1. La₄YPd₁₅ (space group P4/mmm, tetragonal): r²SCAN number of electrons in occupied 4d states per Pd atom 9.3, occupied Pd 4d band centre relative to E_F -2.67 eV
2. VMoIrPt (space group Pmmm, orthorhombic): r²SCAN real part of the relative permittivity at 633 nm 3.9, ε″(633 nm) 43